compound, space group, system, functional, remark, result
Ni2FeSbO6(0001), R3, -, r2SCAN+U, -, surface formation energy 1.06 J/m^2
Cs2MoO2F4, Cmc2_1, -, DFT-r2SCAN, -, effective mass of holes in the a direction 11 m0; hole eff. mass (c direction) 20 m0
ThCr2Si2-type BaZn2P2, -, conduction electrons, HSE06+SOC, -, "S (900 K, doping 1e+18 cm⁻³) -216 μV/K; S (900 K, doping 1e+19 cm⁻³) -304 μV/K; S (900 K, doping 1e+20 cm⁻³) -142 μV/K"
tetragonal W5Si3(100) with a W(100) [Pm-3n] overlayer, -, -, r2SCAN+rVV10, -, ideal work of separation 4.05 J/m^2; closest atomic contact across the interface 2.38 Å; junction contact potential -0.07 eV
NaU2Se6, Immm, -, r2SCAN+rVV10, -, U 6d partial density of states at the Fermi level per eV per U atom 0.014; U 5f partial density of states at the Fermi level per eV per U atom 0.28; Se 4p partial density of states at the Fermi level per eV per Se atom 0.081
HgIn4As4Se, R3m, Dy incorporated on the Hg sublattice (Dy_Hg), DFT-HSE06, 4f levels left out, trap level E_t − E_v (+1/0) 0.30 eV; donor ionization energy (+1/0) 0.00 eV
Nb2PdSe2S4, C2/m, holes, r2SCAN+SOC, "The undoped crystal's own electrons and holes change the coefficient by 10 μV/K or more up to 10²¹ per cm³ at 300 K, up to 10²¹ at 600 K and up to 10²¹ at 900 K, and the second set's often at heavier doping and lower temperature too. Those values, of which some even have their sign reversed, hang on the overlap, and on giving electrons and holes the same relaxation time. r2SCAN can close a real gap", "S (600 K, doping 1e+18 cm⁻³) -13 μV/K; S (600 K, doping 1e+19 cm⁻³) -14 μV/K; S (600 K, doping 1e+20 cm⁻³) -15 μV/K; S (600 K, doping 1e+21 cm⁻³) -19 μV/K"
MgCd3Te4, I-42m, -, PET-OMAD-S (machine-learned potential), -, average lattice thermal conductivity at 300 K 4.441 W/(m·K); lattice thermal conductivity perpendicular to the c axis at 300 K 4.527 W/(m·K); c-axis lattice thermal conductivity at 300 K 4.270 W/(m·K); average κ_L at 300 K (isotopically pure) 4.506 W/(m·K)
KAcO2, R-3m, -, "PBEsol, at the ground state's structure", -, estimated depth of the Ce³⁺ 5d level below the conduction band edge -0.21 eV
MnIrCoGe, F-43m, at 6 GPa, DFT-r2SCAN, -, unit cell dimension a 5.872 Å; crystal density 12.42 g/cc; mean distance to the closest neighbouring atom 2.543 Å; minimum first-shell coordination distance d_min of Co 2.543 Å; d_max from Co to its first coordination shell 2.543 Å; volume change -2.588 %
cubic VN(100) with a rhombohedral Pt3Te4(0001) overlayer, -, -, r2SCAN+rVV10, -, ideal work of separation 0.851 J/m^2; closest atomic contact across the interface 2.87 Å; junction contact potential 1.04 eV
chalcopyrite CuGaS2, I-42d, "neutral missing Cu atom (V_Cu), Cu-rich", DFT-r2SCAN, -, formation energy before geometry optimization 0.74 eV
Zr3V2Ge3, P6_3/mcm, -, DFT-r2SCAN, "metallic, and in good metals electrons carry most of the heat", ratio of bulk to shear moduli (K/G) 1.59; P-wave velocity V_P 5.83 km s⁻¹; v_t 3.41 km s⁻¹; mean sound speed 3.78 km s⁻¹; Debye temperature (Θ_D) 434 K; minimum lattice thermal conductivity κ_min 1.0 W/(m·K)
La3Cu3Bi4, I-43d, "temperature: 900, bands: hse06, carriers: holes, doping: 19", r2SCAN's bands fitted to HSE06's (with spin-orbit coupling), -, "energy gap E_g of the band structure used, at the HSE06+SOC level 0.26 eV"
LiLa2Te4, P2_1/m, -, DFT-HSE06, -, calculated E_gap with SO coupling 0.00 eV
Cu3AuH, Pm-3m, -, DFT-r2SCAN, -, calculated bandgap 0.00 eV